## YNi [P2₁/m]
PBEsol+DMFT results
electronic heat capacity coefficient γ: 4.168 mJ/(mol K²)

## CoPt₄Ni(110) slab [P4/mmm], 3.8 Å thick
PBEsol+DMFT results
electronic heat capacity coefficient γ: 96.78 mJ/(mol K²)

## ZrTiSi [P-62m]
PBEsol+DMFT results
electronic heat capacity coefficient γ: 4.536 mJ/(mol K²)

## Ti₂C (dititanium carbide) [I4₁/amd]
PBEsol+DMFT results
electronic heat capacity coefficient γ: 6.000 mJ/(mol K²)

## ZrVMo₂N₄ [P2/m], ordered P2/m structure with 44% unlike-atom pairs
PBEsol+DMFT results
electronic heat capacity coefficient γ: 11.608 mJ/(mol K²)

## LaRuGe(100) slab [P4/nmm], 4.3 Å thick
PBEsol+DMFT results
electronic heat capacity coefficient γ: 8.487 mJ/(mol K²)

## Ba2NiO4 [I4/mmm], (001) surface, 12.9 Å film
PBEsol+DMFT results
electronic heat capacity coefficient γ: 5.523 mJ/(mol K²)

## TaPd [P4/mmm]
PBEsol+DMFT results
electronic heat capacity coefficient γ: 3.720 mJ/(mol K²)